DFT results

With DFT-r2SCAN, we obtain for lanthanum palladium phosphide (LaPd3P) (space group Aea2) a number of electrons in occupied 3p states per P atom of 3.7 and a centre of gravity of the occupied P 3p states with respect to the Fermi energy of -4.46 eV.
With DFT-r2SCAN, we obtain for NaSrNb2O6F (space group I-4m2) a number of electrons in occupied 4d states per Nb atom of 2.5, a normalized first moment of the occupied Nb 4d projected density of states about the VBM of -3.79 eV, a number of electrons in occupied 2p states per O atom of 4.9, a normalized first moment of the occupied O 2p projected density of states about the VBM of -2.39 eV, a number of electrons in occupied 2p states per F atom of 5.7 and a normalized first moment of the occupied F 2p projected density of states about the VBM of -4.14 eV.